orthorhombic TlCdI3 (thallium cadmium triiodide) [Pnma] was studied in r2SCAN+rVV10, where its volume of the unit cell equals 719.2 Å³ and its number of atoms in the cell equals 20.
tetragonal BaCrS2 [P4/nmm] was studied in DFT (r2SCAN), where its volume of the unit cell equals 194.9 Å³ and its number of formula units Z equals 2.
rhombohedral CuCoCr2Te6 [R3m] was studied in r2SCAN+rVV10, where its volume of the unit cell (hexagonal axes, Z = 24) equals 5772 Å³.
Within DFT (PBE), monoclinic CoCu2Au3In6 [P2/m] is found to have a volume of the unit cell (12 atoms) of 253.3 Å³ and a volume per atom of 21.11 Å³.
Cs2Pd3S4 [Fmmm] was studied in DFT (r2SCAN), where its volume of the unit cell (Z = 4) equals 972.7 Å³.
tetragonal Au2AgZn [P4/mmm] was studied in HISS, where its volume of the unit cell (Z = 1) equals 66.52 Å³ and its volume per atom equals 16.63 Å³.
Within DFT (r2SCAN), rhombohedral Fe2ZnC [R-3m] is found to have a volume of the unit cell (hexagonal axes) of 126.5 Å³ and a number of formula units Z of 3.
Within DFT (r2SCAN), tetragonal SrAu2SnGe [P4/nmm] is found to have a volume of the unit cell of 231.7 Å³, a number of atoms in the cell of 10 and a volume per atom of 23.17 Å³.
rhombohedral ordered Ta0.5Nb0.5C [R-3m] was studied in r2SCAN+rVV10, where its volume of the unit cell (hexagonal axes, 12 atoms) equals 133.6 Å³.
Within DFT (PBEsol), CsSnBr3 [R-3c] is found to have a volume of the unit cell (hexagonal axes, Z = 6) of 1137 Å³.
SrRh [Pm-3m] was studied in DFT (PBE), where its volume of the unit cell (Z = 1) equals 47.16 Å³ and its volume per atom equals 23.58 Å³.
Within hybrid DFT (HSE06), La3Al4GaSnO14 [C2] is found to have a volume of the unit cell (Z = 2) of 590.3 Å³.
Within DFT-LDA, cubic ordered GaAs0.75P0.25 [P-43m] is found to have a volume of the unit cell (8 atoms) of 171.2 Å³.
monoclinic BiO2 (dibismuth tetroxide) [C2/c] was studied in vdW-DF-cx, where its volume of the unit cell (24 atoms) equals 339.6 Å³.
rhombohedral Li4RuH6 [R-3c] was studied in DFT (r2SCAN), where its volume of the unit cell (hexagonal axes, Z = 6) equals 563.0 Å³.
Dy2ReB6 [Pbam] was studied in DFT (r2SCAN), where its volume of the unit cell (36 atoms) equals 388.4 Å³ and its volume per atom equals 10.79 Å³.